When LaY3O6 [Ia-3] is calculated with r²SCAN shifted to the HSE06 gap, the onset of direct absorption at 10 per μm is 6.11 eV, the direct absorption at 589 nm is 0.00 per μm and the efficiency of an ideal solar cell 0.5 μm thick by direct absorption is 0.0 %.